Calculated properties

r²SCAN gives W5V4Ta [P4/mmm] a spectral width of the hyperbolic regime of 0.00 eV and an interband ε2 averaged over 800–2500 nm of 26.
r²SCAN predicts that Rh4Mo [I4/m] has a spectral width of the hyperbolic regime of 0.00 eV and an interband ε2 averaged over 800–2500 nm of 103.
r²SCAN gives TaPd2Pt [I-4m2] a spectral width of the hyperbolic regime of 0.00 eV and an interband ε2 averaged over 800–2500 nm of 13.
r²SCAN gives GaZr5 [P-62m] a spectral width of the hyperbolic regime of 0.00 eV and an interband ε2 averaged over 800–2500 nm of 54.
r²SCAN predicts that Ni2Sb3 [R-3c] has a spectral width of the hyperbolic regime of 0.00 eV and an interband ε2 averaged over 800–2500 nm of 55.
r²SCAN predicts that Ba5YO6 [C2/m] has a spectral width of the hyperbolic regime of 0.00 eV and an interband ε2 averaged over 800–2500 nm of 2.7.
r²SCAN gives Ga2Zn6Ag3 [C2/m] a spectral width of the hyperbolic regime of 0.00 eV and an interband ε2 averaged over 800–2500 nm of 81.
r²SCAN predicts that Ca2La2Ir [P4/mmm] has a spectral width of the hyperbolic regime of 0.00 eV and an interband ε2 averaged over 800–2500 nm of 30.
r²SCAN predicts that GaAu3La2Ge4 [P-4m2] has a spectral width of the hyperbolic regime of 0.00 eV and an interband ε2 averaged over 800–2500 nm of 46.
r²SCAN predicts that Zn3Y [Pnma] has a spectral width of the hyperbolic regime of 0.00 eV and an interband ε2 averaged over 800–2500 nm of 38.
r²SCAN gives Ag4Ca5 [C2/m] a spectral width of the hyperbolic regime of 0.00 eV and an interband ε2 averaged over 800–2500 nm of 29.
r²SCAN predicts that Ni3Mg2P [P6_3/mmc] has a spectral width of the hyperbolic regime of 0.00 eV and an interband ε2 averaged over 800–2500 nm of 42.
r²SCAN gives Cu5Al2 [Cccm] a spectral width of the hyperbolic regime of 0.00 eV and an interband ε2 averaged over 800–2500 nm of 21.
r²SCAN predicts that CaB2C2 [P4/mbm] has a spectral width of the hyperbolic regime of 0.30 eV and an interband ε2 averaged over 800–2500 nm of 5.4.
r²SCAN predicts that Mg2Ga7Al2 [P-1] has a spectral width of the hyperbolic regime of 0.00 eV and an interband ε2 averaged over 800–2500 nm of 90.
r²SCAN predicts that Ga3Mg9La [C2/m] has a spectral width of the hyperbolic regime of 0.00 eV and an interband ε2 averaged over 800–2500 nm of 64.